First-principles data

At the r2SCAN meta-GGA level, rhombohedral LiAg2CdCl6 (lithium silver cadmium chloride) (R3, no. 146) shows a nearest neighbours (Li–Cl) of 2.52 Å, a nearest neighbours (Cd–Cl) of 2.60 Å and a nearest neighbours (Ag–Cl) of 2.62 Å.
At the optPBE-vdW level, monoclinic BaCaIr2O8 (barium calcium iridium oxide) (C2, no. 5) shows a net magnetic moment of 0.2 μB per atom.
At the r2SCAN meta-GGA level, the point defect V(Zr)^{0} in tetragonal Ba8ZrTi7O24 (barium zirconium titanium oxide) (I4mm, no. 107) (Zr-rich) shows a change of net moment of 0.0 μB.
According to r2SCAN meta-GGA, tetragonal NaMg2AlS4 (sodium magnesium aluminum sulfide) (I-42m, no. 121) has an electron density of states mass of 0.30 m_e, an effective density of conduction states at 300 K of 4e+18 per cm³, a distance to the next conduction band of 0.15 eV, a hole mass of 3.1 m_e, a hole density of states mass of 7.7 m_e and an effective density of valence states at 300 K of 5.4e+20 per cm³.